[r2SCAN] NiPd3 (space group Pnnm): 11 component of the elastic stiffness tensor in Voigt notation = 273 GPa, 12 component of the elastic stiffness tensor in Voigt notation = 117 GPa, 13 component of the elastic stiffness tensor in Voigt notation = 142 GPa, 22 component of the elastic stiffness tensor in Voigt notation = 292 GPa, 23 component of the elastic stiffness tensor in Voigt notation = 128 GPa, 33 component of the elastic stiffness tensor in Voigt notation = 271 GPa
[r²SCAN+rVV10] C3H6AuIN2S (space group P21/c): 44 component of the elastic stiffness tensor in Voigt notation = 8.4 GPa, 55 component of the elastic stiffness tensor in Voigt notation = 13.3 GPa, 66 component of the elastic stiffness tensor in Voigt notation = 7.3 GPa, 15 component of the elastic stiffness tensor in Voigt notation = -3.3 GPa, 25 component of the elastic stiffness tensor in Voigt notation = 4.8 GPa, 35 component of the elastic stiffness tensor in Voigt notation = -2.7 GPa
[r²SCAN+rVV10] C40H26Br2 (space group C2): 46 component of the elastic stiffness tensor in Voigt notation = 1.4 GPa
[r2SCAN] Zr3RhIr2 (space group Immm): 11 component of the elastic stiffness tensor in Voigt notation = 217 GPa, 12 component of the elastic stiffness tensor in Voigt notation = 197 GPa, 13 component of the elastic stiffness tensor in Voigt notation = 139 GPa, 22 component of the elastic stiffness tensor in Voigt notation = 266 GPa, 23 component of the elastic stiffness tensor in Voigt notation = 145 GPa, 33 component of the elastic stiffness tensor in Voigt notation = 279 GPa
[r2SCAN] Y2VO4(PO4) (space group I-4m2): 11 component of the elastic stiffness tensor in Voigt notation = 257 GPa, 12 component of the elastic stiffness tensor in Voigt notation = 41.0 GPa, 13 component of the elastic stiffness tensor in Voigt notation = 92.2 GPa, 33 component of the elastic stiffness tensor in Voigt notation = 352 GPa, 44 component of the elastic stiffness tensor in Voigt notation = 56.3 GPa, 66 component of the elastic stiffness tensor in Voigt notation = 17.3 GPa
[r2SCAN] La3ZnSn3 (space group C2/m): 46 component of the elastic stiffness tensor in Voigt notation = -0.5 GPa
[r2SCAN] CrAu5 (space group C2/m): 11 component of the elastic stiffness tensor in Voigt notation = 198 GPa, 12 component of the elastic stiffness tensor in Voigt notation = 126 GPa, 13 component of the elastic stiffness tensor in Voigt notation = 111 GPa, 22 component of the elastic stiffness tensor in Voigt notation = 187 GPa, 23 component of the elastic stiffness tensor in Voigt notation = 121 GPa, 33 component of the elastic stiffness tensor in Voigt notation = 200 GPa
[r2SCAN] PtAlSn (space group F-43m): 11 component of the elastic stiffness tensor in Voigt notation = 178 GPa, 12 component of the elastic stiffness tensor in Voigt notation = 111 GPa, 44 component of the elastic stiffness tensor in Voigt notation = 41.3 GPa
[r2SCAN] HfZr5N6 (space group C2/m): 44 component of the elastic stiffness tensor in Voigt notation = 190 GPa, 55 component of the elastic stiffness tensor in Voigt notation = 188 GPa, 66 component of the elastic stiffness tensor in Voigt notation = 156 GPa, 15 component of the elastic stiffness tensor in Voigt notation = -44.5 GPa, 25 component of the elastic stiffness tensor in Voigt notation = 44.0 GPa, 35 component of the elastic stiffness tensor in Voigt notation = 0.6 GPa
[r2SCAN] MgZn6Ga (space group Pmm2) (remark: elastically unstable): 11 component of the elastic stiffness tensor in Voigt notation = 123 GPa, 12 component of the elastic stiffness tensor in Voigt notation = 50.9 GPa, 13 component of the elastic stiffness tensor in Voigt notation = 42.9 GPa, 22 component of the elastic stiffness tensor in Voigt notation = 125 GPa, 23 component of the elastic stiffness tensor in Voigt notation = 54.2 GPa, 33 component of the elastic stiffness tensor in Voigt notation = 66.4 GPa
[r²SCAN+rVV10] C16H20Gd2O20S2 (space group P-1): 11 component of the elastic stiffness tensor in Voigt notation = 45.9 GPa, 12 component of the elastic stiffness tensor in Voigt notation = 21.6 GPa, 13 component of the elastic stiffness tensor in Voigt notation = 13.8 GPa, 22 component of the elastic stiffness tensor in Voigt notation = 68.7 GPa, 23 component of the elastic stiffness tensor in Voigt notation = 22.3 GPa, 33 component of the elastic stiffness tensor in Voigt notation = 44.6 GPa
[r2SCAN] CaLaCuSi3 (space group Fmmm): 44 component of the elastic stiffness tensor in Voigt notation = 52.9 GPa, 55 component of the elastic stiffness tensor in Voigt notation = 68.9 GPa, 66 component of the elastic stiffness tensor in Voigt notation = 52.1 GPa
[r2SCAN] BaNi2P4 (space group Immm): 11 component of the elastic stiffness tensor in Voigt notation = 172 GPa, 12 component of the elastic stiffness tensor in Voigt notation = 88.7 GPa, 13 component of the elastic stiffness tensor in Voigt notation = 51.9 GPa, 22 component of the elastic stiffness tensor in Voigt notation = 157 GPa, 23 component of the elastic stiffness tensor in Voigt notation = 77.2 GPa, 33 component of the elastic stiffness tensor in Voigt notation = 203 GPa
[r²SCAN+rVV10] Bi2In4S9 (space group P21/m): 11 component of the elastic stiffness tensor in Voigt notation = 66.3 GPa, 12 component of the elastic stiffness tensor in Voigt notation = 25.3 GPa, 13 component of the elastic stiffness tensor in Voigt notation = 13.5 GPa, 22 component of the elastic stiffness tensor in Voigt notation = 97.0 GPa, 23 component of the elastic stiffness tensor in Voigt notation = 33.7 GPa, 33 component of the elastic stiffness tensor in Voigt notation = 55.0 GPa
[r2SCAN] CsRe(H3PO4)(HPO4)2 (space group P-1): 44 component of the elastic stiffness tensor in Voigt notation = 14.0 GPa, 55 component of the elastic stiffness tensor in Voigt notation = 12.0 GPa, 66 component of the elastic stiffness tensor in Voigt notation = 8.4 GPa, 14 component of the elastic stiffness tensor in Voigt notation = -1.9 GPa, 15 component of the elastic stiffness tensor in Voigt notation = 0.1 GPa, 16 component of the elastic stiffness tensor in Voigt notation = -5.0 GPa
[r2SCAN] SrCaYRuO6 (space group Pc): 44 component of the elastic stiffness tensor in Voigt notation = 71.5 GPa, 55 component of the elastic stiffness tensor in Voigt notation = 59.3 GPa, 66 component of the elastic stiffness tensor in Voigt notation = 92.3 GPa, 15 component of the elastic stiffness tensor in Voigt notation = -5.3 GPa, 25 component of the elastic stiffness tensor in Voigt notation = 8.2 GPa, 35 component of the elastic stiffness tensor in Voigt notation = -6.6 GPa